First-principles data

With r2SCAN, we obtain for La5 S6 Y1 [C2/m, monoclinic] a cell volume V of 594.2 Å³, a number of atoms in the cell of 24 and a volume per atom of 24.76 Å³.
With r2SCAN, we obtain for C1 K7 N2 [P-3m1, trigonal] a volume of the unit cell of 975.0 Å³, a number of atoms in the cell of 20 and a volume per atom of 48.75 Å³.
Calculations on chalcopyrite MgSnP2 with r2SCAN yield a unit cell volume of 400.2 Å³ and a number of atoms in the cell of 16.
Calculations on ordered PdGe0.5Si0.5 [Pmn21, orthorhombic] with PET-OMat-S (machine-learned potential) yield a conventional cell volume (8 atoms) of 126.7 Å³ and a volume per atom of 15.84 Å³.
With r2SCAN, we obtain for MoTcP [P-62m] a unit cell volume of 124.5 Å³, a number of formula units Z of 3 and a volume per atom of 13.83 Å³.
Calculations on Al1 Co1 Rh2 [Fm-3m, cubic] with PBEsol yield a unit cell volume (16 atoms) of 204.9 Å³ and a volume per atom of 12.81 Å³.
Calculations on Zr3Sc3Rh4In6 [Amm2] with PBEsol yield a unit cell volume of 621.3 Å³ and a number of atoms in the cell of 32.
Calculations on Na3Fe2PdO6 [C2/m] with r2SCAN+U yield a cell volume of 261.1 Å³ and a number of formula units Z of 2.
Calculations on Ca2 Cd1 Pt2 [Immm, orthorhombic] with PET-OMAD-S (machine-learned potential) yield a unit cell volume (Z = 2) of 217.3 Å³.
With PBEsol, we obtain for H8 Np1 Y3 [Pm-3m, cubic] (remark: not the ground state) a volume of the unit cell (Z = 1) of 137.4 Å³ and a volume per atom of 11.45 Å³.
Calculations on Cd1 Cs1 Sb1 Te3 [Cmcm, orthorhombic] with r2SCAN yield a volume of the conventional unit cell of 915.4 Å³ and a number of formula units Z of 4.
Calculations on Ag2 Be1 Si1 Te4 [I-42m, tetragonal] with PET-OMAD-S (machine-learned potential) yield a conventional cell volume of 440.5 Å³, a number of formula units Z of 2 and a volume per atom of 27.53 Å³.
With PBE, we obtain for B2 PdMn [Pm-3m, cubic] a unit cell volume (2 atoms) of 30.00 Å³.
Calculations on In7 Np1 [Fm-3m, cubic] with r2SCAN yield a unit cell volume of 830.7 Å³ and a number of formula units Z of 4.
Calculations on Cu1 In2 Pd5 [I4/mmm, tetragonal] with r2SCAN yield a unit cell volume of 250.3 Å³ and a number of atoms in the cell of 16.
With HSE06, we obtain for Rb2TiTeO6 [R3] a unit cell volume (hexagonal axes) of 480.3 Å³, a number of atoms in the cell of 30 and a volume per atom of 16.01 Å³.